Calculated properties

Compound; Space group; Case; Theory; Remark; Electron effective mass [m_e]
SrZrTeO₆; P312, trigonal; at 9 GPa; DFT-PBEsol; -; 0.54
C14H14F3NO2; P-1; -; r²SCAN+rVV10; -; 7.80
chlorine; Cmce, orthorhombic; +0.75% uniaxial strain along [100]; DFT (LDA); -; 1.88
In4GaAl3Sb8; I-4m2; -; r²SCAN+D4; -; 0.05
Hg₂CdTeSe₂; Cmc2₁, orthorhombic; -; HSE06 + SOC; -; 0.05
Cs₅CuSbAs; R3m, rhombohedral; -; DFT (LDA); -; 0.21
Ir₃P₃I₅Cl; P31m, trigonal; -; r²SCAN+D3(BJ); doubtful: the gap is so narrow that the bands may be inverted; 0.39
BaCa₃SbTe₂Cl; Immm, orthorhombic; -; DFT-r2SCAN; doubtful; 0.41
Al2Se2Te; I41md; -; OFR2; -; 0.42
Mg-Ti-Ir-Tl compound MgTiIrTl; F4̄3m, cubic; -; DFT-r2SCAN; -; 2.02
RbPbGaF6; P312; -; DFT-r2SCAN; -; 1.20
BaCuScS₃ (barium copper scandium sulfide); Cmcm, orthorhombic; -; DFT-r2SCAN; -; 0.73
KNb₅O₁₃ (potassium niobium oxide); Pbcm, orthorhombic; -; DFT-r2SCAN; -; 2.40
CsLiTeCl6; P312; -; DFT-PBEsol; -; 1.71
Fr2CsHF2; C2/m; -; DFT-PBEsol; -; 0.39
NaPHSe3; C2/m; -; DFT-r2SCAN; -; 0.42
Tl₂NbO₃F; I4mm, tetragonal; -; r²SCAN+rVV10; -; 0.49
C₁₈H₁₈N₄O₆; P1, triclinic; -; r²SCAN+rVV10; -; 7.60
beta-lead(II) oxide; Pbcm, orthorhombic; at 2 GPa; r²SCAN+rVV10; -; 0.29
Rb₂CdF₄ (rubidium cadmium fluoride); I4/mmm, tetragonal; -; r²SCAN+D3(BJ)-ATM; -; 0.51
BeSeO; P2₁3, cubic; -; DFT-PBEsol; -; 0.57
Mg₂Cd₂HgTe₅ (magnesium cadmium mercury telluride); Cm, monoclinic; +2% biaxial strain in the (001) plane, other dimensions held; DFT-PBEsol; -; 0.08
Ga₇AlTe₂Se₆; P3m1, trigonal; +2% uniaxial strain along [1-100], other dimensions held; GLLB-SC; doubtful; 0.15
Cs₂NaZrI₆ (cesium sodium zirconium iodide); C2/m, monoclinic; -; r²SCAN+rVV10; -; 2.20